{"formula": "NbPdPtAl", "sg": "P4mm, #99", "xc": "r2SCAN", "absorptive part of the interband relative permittivity at 3 eV": 12, "absorptive part of the interband relative permittivity at 5 eV": 11}
{"formula": "PHS2", "sg": "Pna21", "xc": "r2SCAN+rVV10 shifted to the HSE06 gap", "energy at which direct absorption first reaches 1 per micrometre [eV]": 3.60, "calculated absorption onset relative to the band gap [eV]": 0.13, "energy at which direct absorption first reaches 10 per micrometre [eV]": 3.85, "direct contribution to the absorption coefficient at 589 nm [per μm]": 0.00, "theoretical maximum power conversion efficiency of a 0.5 μm thick solar cell from direct absorption [%]": 0.8}